crystal & symmetry & system & method & remark & result \\
\hline
CoS & C2/m & - & r²SCAN+rVV10 & - & states at the Fermi level 0.46 per eV per atom \\
cubic double perovskite Ba$_2$YBiO$_6$ & - & - & r²SCAN shifted to the HSE06 gap & - & onset of direct absorption at 10 per μm 4.66 eV; direct absorption at 589 nm 0.00 per μm; efficiency of an ideal solar cell 0.5 μm thick by direct absorption 0.0 % \\
GdBi3O4Cl4 & Pmm2 & - & r²SCAN+rVV10 & - & shear modulus 35.6 GPa; Young's modulus 89.3 GPa; Poisson ratio 0.25; density 7.48 g/cm³; hydrostatic bulk modulus 49.3 GPa; universal anisotropy index 1.6 \\
KTbTe4 & P4/nbm & - & Boltzmann equation in the hybrid HSE06 & - & share of the lattice thermal conductivity that is tunnelling between modes at 300 K by the Boltzmann equation in HSE06 9.07 %; ratio of the best direction's lattice thermal conductivity to the worst's at 300 K by the Boltzmann equation in HSE06 4.19; lattice thermal conductivity in its worst direction at 300 K by the Boltzmann equation in HSE06 0.39 W/(m K); mean width of the phonons, as a share of their frequency, at 300 K by the Boltzmann equation in HSE06 2.53 %; mean lattice thermal conductivity in HSE06 at 300 K 1.23 W/(m K) \\
KCrSn2Cl8 & P-1 & - & r²SCAN+U+rVV10 & - & formation energy -1.41 eV per atom \\
Nb$_2$ReRuAu$_2$ & P4mm, #99 & - & r2SCAN & - & density 14.49 g/cm³; energy above competing phases 79 meV/atom; cohesive energy 5.74 eV/atom; states at Fermi level 0.48 per eV per atom \\
Ni$_3$Pd$_4$Ag & P4/mmm, #123 & - & r2SCAN & the magnetic order is undecided & net magnetic moment 0.48 μB per atom \\
PdSe2 & Pa-3 & - & PBEsol+DMFT & - & largest lasting moment of a d shell in the paramagnet 0.074 μB; largest instantaneous moment of a d shell 0.895 μB; mass enhancement of the quasiparticles 1.086 \\
rock-salt TiC & Fm-3m & dilute Sr solute on Ti's site & r2SCAN & - & heat of solution at saturation 6.98 eV; change of volume 14.6 Å³ per solute atom \\
Ca$_2$GdO$_3$ & P-3m1, #164 & - & r2SCAN & - & electrons per atom (filled shells, Gd 5d) 1.7; band centre from the Fermi level (filled shells, Gd 5d) -3.89 eV; electrons per atom (filled shells, Gd 4f) 7.1; band centre from the Fermi level (filled shells, Gd 4f) -5.77 eV; electrons per atom (filled shells, O 2p) 5.2; band centre from the Fermi level (filled shells, O 2p) -5.53 eV \\
chalcopyrite-type CuPN$_2$ & - & - & vdW-DF2 & - & shear modulus (Hill average) 92.95 GPa; Young's modulus (Hill average) 236.6 GPa; elastic constant C11 259.0 GPa; elastic constant C12 106.9 GPa; elastic constant C13 137.7 GPa \\
Mg$_8$Zn$_3$Ga$_2$ & Cmmm, #65 & - & r2SCAN & - & field gradient Vzz (Ga) 3.73 ×10²¹ V/m²; field gradient's asymmetry (Ga) 0.09; quadrupole coupling size (Ga) 15.4 MHz; highest NQR line (Ga) 7.72 MHz \\